Computed values

At the r2SCAN level, Sc<sub>4</sub>Cu<sub>2</sub>AuAl (space group R-3m, rhombohedral) shows an elastic stiffness C11 of 158 GPa, an elastic stiffness C12 of 71.5 GPa, an elastic stiffness C13 of 60.6 GPa, an elastic stiffness C33 of 160 GPa, an elastic stiffness C44 of 39.9 GPa and an elastic stiffness C14 of -17.4 GPa.
At the r²SCAN+rVV10 level, C<sub>16</sub>H<sub>6</sub>O<sub>8</sub>Pb<sub>2</sub> (space group C2/m, monoclinic) shows an elastic stiffness C11 of 47.1 GPa, an elastic stiffness C12 of 15.8 GPa, an elastic stiffness C13 of 19.7 GPa, an elastic stiffness C22 of 55.8 GPa, an elastic stiffness C23 of 13.2 GPa and an elastic stiffness C33 of 130 GPa.
According to r²SCAN+U, LiFeSi2O6 (space group C2/c) has an elastic stiffness C46 of 0.6 GPa.
According to r2SCAN, NbPt9Ga2 (space group P4/mmm) has an elastic stiffness C11 of 334 GPa, an elastic stiffness C12 of 198 GPa, an elastic stiffness C13 of 198 GPa, an elastic stiffness C33 of 326 GPa, an elastic stiffness C44 of 96.1 GPa and an elastic stiffness C66 of 105 GPa.
According to r2SCAN, Ca<sub>2</sub>Cu<sub>2</sub>Au (space group C2/m, monoclinic) has an elastic stiffness C46 of 2.9 GPa.
At the r²SCAN+rVV10 level, K3GeTe3 (space group C2/c) shows an elastic stiffness C46 of 1.7 GPa.
According to r2SCAN, GaTaO<sub>4</sub> (space group Pna2<sub>1</sub>, orthorhombic) has an elastic stiffness C11 of 300 GPa, an elastic stiffness C12 of 161 GPa, an elastic stiffness C13 of 133 GPa, an elastic stiffness C22 of 332 GPa, an elastic stiffness C23 of 181 GPa and an elastic stiffness C33 of 360 GPa.
At the r²SCAN+rVV10 level, MgAl2Cl8 (space group C2/c) shows an elastic stiffness C46 of -3.3 GPa.
At the r2SCAN level, La<sub>2</sub>Rh<sub>6</sub>B (space group Fm-3m, cubic) shows an elastic stiffness C11 of 236 GPa, an elastic stiffness C12 of 127 GPa and an elastic stiffness C44 of 65.1 GPa.
According to r2SCAN, Ba<sub>2</sub>Ca<sub>3</sub>Pd<sub>2</sub> (space group C2/m, monoclinic) has an elastic stiffness C46 of -2.3 GPa.
At the r2SCAN level, Sc<sub>3</sub>RuSi<sub>3</sub> (space group Pnma, orthorhombic) shows an elastic stiffness C11 of 230 GPa, an elastic stiffness C12 of 75.8 GPa, an elastic stiffness C13 of 80.9 GPa, an elastic stiffness C22 of 190 GPa, an elastic stiffness C23 of 99.6 GPa and an elastic stiffness C33 of 217 GPa.
At the r²SCAN+rVV10 level, Sr<sub>2</sub>ZrSe<sub>4</sub> (space group Pbam, orthorhombic) shows an elastic stiffness C44 of 29.6 GPa, an elastic stiffness C55 of 33.2 GPa and an elastic stiffness C66 of 28.9 GPa.
According to r2SCAN, V<sub>4</sub>IrGaC<sub>2</sub> (space group P-6m2, hexagonal) has an elastic stiffness C11 of 444 GPa, an elastic stiffness C12 of 124 GPa, an elastic stiffness C13 of 139 GPa, an elastic stiffness C33 of 439 GPa and an elastic stiffness C44 of 154 GPa.
According to r2SCAN, Lu2Si2O7 (space group C2/m) has an elastic stiffness C46 of 25.6 GPa.
According to r²SCAN+U, Sr<sub>6</sub>Co<sub>3</sub>ScO<sub>12</sub> (space group P1, triclinic) has an elastic stiffness C24 of 2.2 GPa, an elastic stiffness C25 of 12.1 GPa, an elastic stiffness C26 of 1.5 GPa, an elastic stiffness C34 of 2.4 GPa, an elastic stiffness C35 of 6.3 GPa and an elastic stiffness C36 of 16.2 GPa.
According to r²SCAN+rVV10 and r²SCAN, ordered Mg<sub>0.5</sub>Cd<sub>0.5</sub>Se (space group Cm, monoclinic) has an elastic stiffness C11 of 82.2 GPa, an elastic stiffness C12 of 35.1 GPa, an elastic stiffness C13 of 39.6 GPa, an elastic stiffness C22 of 78.9 GPa, an elastic stiffness C23 of 44.0 GPa and an elastic stiffness C33 of 72.0 GPa.
According to r²SCAN+rVV10, Sn<sub>5</sub>Te<sub>7</sub> (space group P-3m1, trigonal) has an elastic stiffness C11 of 60.1 GPa, an elastic stiffness C12 of 28.6 GPa, an elastic stiffness C13 of 24.8 GPa, an elastic stiffness C33 of 37.2 GPa and an elastic stiffness C14 of 3.9 GPa.
At the r2SCAN level, Sr<sub>2</sub>Ge (space group Fm-3m, cubic) shows an elastic stiffness C11 of 69.0 GPa, an elastic stiffness C12 of 10.6 GPa and an elastic stiffness C44 of 14.7 GPa.
At the r²SCAN+rVV10 level, C6H18FeHgN4S5Sb2 (space group P-1) shows an elastic stiffness C44 of 6.4 GPa, an elastic stiffness C55 of 6.6 GPa, an elastic stiffness C66 of 8.3 GPa, an elastic stiffness C14 of 0.1 GPa, an elastic stiffness C15 of -1.6 GPa and an elastic stiffness C16 of -0.2 GPa.
According to r2SCAN, K<sub>2</sub>Li<sub>14</sub>Pb<sub>3</sub>O<sub>14</sub> (space group Immm, orthorhombic) has an elastic stiffness C44 of 39.5 GPa, an elastic stiffness C55 of 54.3 GPa and an elastic stiffness C66 of 30.8 GPa.
According to r2SCAN, Ca3NbN3 (space group Cmcm) has an elastic stiffness C11 of 163 GPa, an elastic stiffness C12 of 82.0 GPa, an elastic stiffness C13 of 55.8 GPa, an elastic stiffness C22 of 116 GPa, an elastic stiffness C23 of 45.4 GPa and an elastic stiffness C33 of 147 GPa.
At the r²SCAN+U level, CaSc<sub>2</sub>MoO<sub>6</sub> (space group P1, triclinic) shows an elastic stiffness C45 of 1.5 GPa, an elastic stiffness C46 of -8.6 GPa and an elastic stiffness C56 of -10.0 GPa.
According to r2SCAN, ZrIrGe (space group Pnma, orthorhombic) has an elastic stiffness C44 of 102 GPa, an elastic stiffness C55 of 107 GPa and an elastic stiffness C66 of 102 GPa.
At the r2SCAN level, BaAg<sub>2</sub>GeF<sub>8</sub> (space group P2/m, monoclinic) shows an elastic stiffness C46 of -2.4 GPa.